α-stannous pyrophosphate / MACE-MPA-0 (machine-learned potential) / cell volume V 362.8 Å³ / number of formula units Z 2
LiCo2GaSe4 in I-42m / DFT (r2SCAN) / cell volume V 355.0 Å³ / number of atoms in the cell 16
Ga3AsP2 in I-4m2 / DFT (r2SCAN) / cell volume V 252.6 Å³ / number of atoms in the cell 12
tetragonal Mn$_{2}$GeSiAs$_{4}$ in I-4 / BEEF-vdW (remark: not the ground state) / cell volume V 385.7 Å³ / number of formula units Z 2
ScZr2NbC4 in P-1 / PET-OMAD-S (machine-learned potential) / cell volume V (Z = 2) 193.7 Å³ / volume per atom 12.11 Å³
monoclinic In$_{4}$GaSb$_{5}$ in Cm / DFT-PBE / cell volume V (20 atoms) 703.2 Å³ / volume per atom 35.16 Å³
trigonal RaGaAs in P3m1 / hybrid DFT (HSE06) / cell volume V (Z = 1) 91.58 Å³
La6In2NO in Fm-3m / DFT (r2SCAN) / cell volume V (Z = 4) 1066 Å³
hexagonal InGaO$_{3}$ in P6$_{3}$/mmc / MACE-MPA-0 (machine-learned potential) / cell volume V (10 atoms) 120.1 Å³
trigonal Sr$_{2}$LaAl$_{2}$NbO$_{9}$ in P-3m1 / DFT (r2SCAN) / cell volume V (Z = 1) 172.7 Å³
rhombohedral Sn$_{2}$Pb$_{3}$Se$_{2}$Te$_{3}$ in R3m / SevenNet-l3i5 (machine-learned potential) / cell volume V (hexagonal axes, Z = 3) 965.5 Å³ / volume per atom 32.18 Å³
rhombohedral Lu$_{2}$TeS in R3m / DFT-PBEsol / cell volume V (hexagonal axes) 265.7 Å³ / number of formula units Z 3
1T-titanium disulfide in P-3m1 / rev-vdW-DF2 / cell volume V 56.43 Å³ / number of formula units Z 1 / volume per atom 18.81 Å³
PtCd2 in Fm-3m / rSCAN / cell volume V 258.9 Å³ / number of formula units Z 4 / volume per atom 21.57 Å³
Cs2Na2Mg4Sb3As in I4mm / DFT-PBEsol / cell volume V 770.8 Å³ / number of atoms in the cell 24 / volume per atom 32.12 Å³
Mg2PtPd3 in Cmmm / DFT (r2SCAN) / cell volume V 185.1 Å³ / number of atoms in the cell 12
Ac3S4 in Pnma / r2SCAN+rVV10 / cell volume V (28 atoms) 789.6 Å³
tetragonal WMoO$_{6}$ in P4/mmm / revPBE / cell volume V 113.0 Å³ / number of atoms in the cell 8 / volume per atom 14.12 Å³
cubic lead titanate in Pm-3m / DFT-PBEsol / cell volume V 60.15 Å³ / number of atoms in the cell 5
tetragonal LaCr$_{2}$Si$_{2}$C in P4/mmm / DFT (r2SCAN) / cell volume V 89.94 Å³ / number of formula units Z 1
tetragonal Sr$_{2}$Ta$_{5}$O$_{9}$ in P4/mmm / DFT (r2SCAN) / cell volume V (16 atoms) 206.1 Å³ / volume per atom 12.88 Å³
cubic Pd$_{4}$Mg$_{3}$Al in Im-3m / EAM (force field) / cell volume V 278.8 Å³ / number of atoms in the cell 16
rhombohedral HgSnAsSb in R3m / BEEF-vdW / cell volume V (hexagonal axes, Z = 3) 410.7 Å³ / volume per atom 34.23 Å³
monoclinic C$_{14}$H$_{24}$N$_{2}$NiO$_{15}$P$_{4}$ in C2/c / r2SCAN+rVV10 / cell volume V 2199 Å³ / number of atoms in the cell 240
orthorhombic cadmium indium telluride in Fmm2 / DFT (r2SCAN) / cell volume V (Z = 4) 1013 Å³
triclinic ZnTlAlSe$_{2}$STe in P1 / r2SCAN+rVV10 / cell volume V 185.2 Å³ / number of formula units Z 1
monoclinic BaNiTe$_{3}$ in P2$_{1}$/m / r2SCAN+rVV10 / cell volume V 619.6 Å³ / number of formula units Z 4
tetragonal RbCuC$_{2}$ in P4/mmm / DFT-PBEsol / cell volume V 96.61 Å³ / number of formula units Z 1
monoclinic SnTiO$_{3}$ in P2$_{1}$/m / PET-OMAD-S (machine-learned potential) / cell volume V 140.8 Å³ / number of formula units Z 2 / volume per atom 14.08 Å³
orthorhombic AcNiZn$_{2}$ in Cmcm / DFT (r2SCAN) / cell volume V 319.4 Å³ / number of formula units Z 4
tetragonal Pt$_{2}$Cu$_{3}$ in I4/mmm / BEEF-vdW / cell volume V (10 atoms) 138.0 Å³
Gd3Rh2B2N3 in I4/mmm / DFT (r2SCAN) / cell volume V 269.8 Å³ / number of formula units Z 2